Calculated properties

Compound; Space group; System; Theory; Remark; Result
ordered Hg0.25Cd0.75S; P-43m; antisite Hg on the Cd sublattice; DD-RSH-CAM; further charges may be stable; "charge-state transition level (0/+2) referenced to the VBM 0.32 eV; charge-state transition level (0/+2) under the CBM 1.79 eV"
Al1 In1 Se4 Zn1; I-4; -; DFT (r2SCAN); -; "Kurtz–Perry effective second-harmonic generation coefficient dKP 23.4 pm/V; largest nonlinear optical coefficient d with fundamental and second harmonic polarised in the same direction 31.9 pm/V; Miller's ratio 0.153 pm/V"
La1 Sc1 Te3; Pnma; at 300 K; r2SCAN+rVV10; -; "lattice thermal conductivity κL 1.2 W m⁻¹ K⁻¹; lattice contribution to thermal conductivity in the isotopically pure limit 1.2 W m⁻¹ K⁻¹; lattice thermal conductivity κL for 100 nm grains 0.94 W m⁻¹ K⁻¹; lattice component of thermal diffusivity 0.93 mm²/s; CV 1.27 MJ/(m³ K); heat-capacity-weighted anharmonic phonon linewidth as a percentage of frequency 2.0"
O6 Ru1 Sb1 Sn1; P4_2nm; 119Sn nuclear gamma resonance (NGR) spectrum; DFT (r2SCAN); -; "isomeric shift of Sn referred to CaSnO3 or SnO2 0.20 mm/s; Sn quadrupole splitting -0.51 mm/s; Sn-site Vzz 5.89 ×10²¹ V/m²; asymmetry parameter of the electric field gradient at Sn 0.45"
film of orthorhombic NbB(010) on cubic MgO(100); -; -; r2SCAN+rVV10; this method failed a lab check: work of separation; W_sep 1.03 J m-2
CaCo(PO4)2; C2/m; -; r2SCAN+U; -; "shear modulus of elasticity 37.3 GPa; Young's modulus 93.4 GPa; Poisson's ratio 0.25; density 3.34 g/cc; bulk modulus under hydrostatic loading 54.8 GPa; universal elastic anisotropy (AU) 1.7"
Hg1 Se1 Sn1; R3m; -; r2SCAN+rVV10; has imaginary modes; "wavenumber of the most imaginary phonon mode -20 cm-1; highest phonon frequency ω_max 235 cm-1; ωLO,max at Γ 235 cm-1"
In2 S5 Zn2; P6_3mc; -; r2SCAN+rVV10; -; "percentage change in lattice constant a for a volume change of 1% 0.29; percent expansion of the c axis for 1% volume expansion 0.42"
SnSbSe; P3m1; -; hybrid DFT (HSE06); without spin-orbit coupling; calculated band gap 0.11 eV
Au12 Mn1 Zn3; P-6m2; -; DFT (r2SCAN); -; "Mn-3d N(EF) per eV per Mn atom 0.24; Au-5d N(EF) per eV per Au atom 0.081; Zn-3d N(EF) per eV per Zn atom 0.003"
Ga12 Mo1; Im-3; -; DFT (PBEsol); -; "N(E) within ~0.4 eV of EF 0.322 states/eV per atom; Hill shear modulus 45.88 GPa; VRH-averaged elastic modulus E 116.5 GPa; C11 149.5 GPa; C12 51.64 GPa; C44 43.94 GPa"
KGaSi3O8 feldspar; P-1; -; DFT (r2SCAN); -; "K 3p orbital occupancy per atom 6.0; centre of gravity of the occupied K 3p states with respect to the top of the valence band -10.69 eV; Ga 4s orbital occupancy per atom 0.5; centre of gravity of the occupied Ga 4s states with respect to the top of the valence band -6.01 eV; Ga 4p orbital occupancy per atom 0.8; centre of gravity of the occupied Ga 4p states with respect to the top of the valence band -3.43 eV"
As4 S1 Sc4 Zn1; R3m; -1% uniaxial strain along [11-20]; hybrid DFT (HSE06); -; calculated minimum vertical band gap 1.936 eV
Sc2AsTe; P63/mmc; -; DFT (r2SCAN); -; "mean αL (1000 K) 12.2 ×10⁻⁶ K⁻¹; mean αL (1300 K) 12.4 ×10⁻⁶ K⁻¹"
Y3Mg3Ag2; P-62m; -; DFT (r2SCAN); -; "free-carrier plasma energy without interband screening 3.71 eV; minimum Drude plasma frequency over polarization directions 3.41 eV; position of the lowest plasmon resonance 11.27 eV; negative of the ratio of the real to the imaginary part of the permittivity at 633 nm 0.49; solar absorptivity of the opaque material 34 %; daylight transmittance of a 10 nm film 37 %"
amorphous B47C7N46 (at.%, 3.114 g/cc); -; -; r2SCAN+rVV10; "a learned potential made the glass; the glass is under strong stress; this method failed its lab check; its conductivities tend to be low"; Allen-Feldman thermal conductivity at 600 K 3.49 W m⁻¹ K⁻¹
Ba3 O6 Te1; P2_1/c; -; DFT (r2SCAN); -; "B/G 3.20; longitudinal acoustic velocity 4.79 km s⁻¹; transverse wave speed cT 2.25 km s⁻¹; Debye sound velocity vD 2.53 km s⁻¹; T_Debye 292 K; minimum lattice thermal conductivity κ_min 0.78 W m⁻¹ K⁻¹"
AgBeCl4; I-4; -; r2SCAN+rVV10 shifted to the HSE06 gap; -; "calculated onset–gap separation (E_onset − E_gap) 0.24 eV; direct-transition absorption onset at α = 10 × 10⁴ cm⁻¹ 1.58 eV; direct absorption coefficient at 589 nm 12 per μm; theoretical maximum power conversion efficiency of a 0.5 μm thick solar cell from direct absorption 20.3 %"
Ca3 N7 P3; P2/c; at 300 K; DFT (r2SCAN); -; "lattice thermal conductivity along the a axis within a single 100 nm grain 1.9 W m⁻¹ K⁻¹; intragrain lattice thermal conductivity along b for a grain size of 100 nm 0.89 W m⁻¹ K⁻¹; lattice thermal conductivity κL of an individual 100 nm crystallite along the c axis 2.7 W m⁻¹ K⁻¹"
Cl4 H18 N6 O8 Rb1 Ru1; R-3; -; r2SCAN+rVV10; -; "energy above hull (E_hull) 399 meV/atom; cohesive energy 3.34 eV/atom; density 2.38 g/cc"
Cu2 Mg1 O2 Se2 Sr2; I4/mmm; -; MACE-MPA-0 (machine-learned potential); -; "C11 153.9 GPa; C12 57.24 GPa; C13 41.44 GPa; C33 95.60 GPa; C44 -5.47 GPa"
B6 Sc2 V1; P6/mmm; -; DFT (r2SCAN); -; "Sc-3d N(EF) per eV per Sc atom 0.33; V-3d N(EF) per eV per V atom 0.41; B-2p N(EF) per eV per B atom 0.066"
Ce3 In1 S6; P2_12_12; -; r2SCAN shifted to the HSE06 gap; -; "calculated onset–gap separation (E_onset − E_gap) 0.01 eV; direct-transition absorption onset at α = 10 × 10⁴ cm⁻¹ 3.78 eV; direct absorption coefficient at 589 nm 6.6 per μm; theoretical maximum power conversion efficiency of a 0.5 μm thick solar cell from direct absorption 26.4 %"
Bi in place of Ge at the interface of NiGe(010) on Ge(001); -; 0.78×10¹⁴ per cm²; DFT (r2SCAN); "the reference site may not be converged; an idealized interface; this method failed its lab check"; "interface segregation energy E_seg with respect to bulk Ge -0.90 eV; dopant energy at the interface relative to that in bulk NiGe -1.01 eV"
Pb1 Si1; Iba2; -; DFT (LDA); -; atomic volume 25.1 Å³/atom
Cu2 S1 Se2 Sn1; Cmc2_1; -; HISS; -; "calculated HISS band gap 0.80 eV; calculated Eg^dir − Eg (HISS) 0.00 eV"
Cr2 O8 Zr1; P-3m1; positive charge carriers (holes); r2SCAN with spin–orbit coupling; -; "highest power factor normalised by the relaxation time at room temperature 27 ×10¹⁰ W/(m K² s); highest power factor normalised by the relaxation time at 600 K 34 ×10¹⁰ W/(m K² s); highest power factor normalised by the relaxation time at 900 K 34 ×10¹⁰ W/(m K² s)"
Cd1 Ge1 O4 Tl2; Pmn2_1; -; r2SCAN+rVV10 shifted to the HSE06 gap; -; "calculated onset–gap separation (E_onset − E_gap) 0.88 eV; direct-transition absorption onset at α = 10 × 10⁴ cm⁻¹ 3.10 eV; direct absorption coefficient at 589 nm 0.10 per μm; theoretical maximum power conversion efficiency of a 0.5 μm thick solar cell from direct absorption 6.1 %"
Ir1 Rh1 V2; Cmmm; -; DFT (r2SCAN); -; N(EF) 0.86 per eV per atom
SrAs2O6; P63/mcm; electrons; r2SCAN with spin–orbit coupling; -; "Seebeck coefficient α for a doping density of 1e+18/cm³ at 600 K -492 μV/K; Seebeck coefficient α for a doping density of 1e+19/cm³ at 600 K -296 μV/K; Seebeck coefficient α for a doping density of 1e+20/cm³ at 600 K -126 μV/K"
henmilite (Ca2Cu[B(OH)4]2(OH)4); -; -; DFT (r2SCAN); -; calculated band gap 2.00 eV
Al6 Ca4 O16 W1; I-4; -; hybrid DFT (HSE06); -; calculated band gap 5.70 eV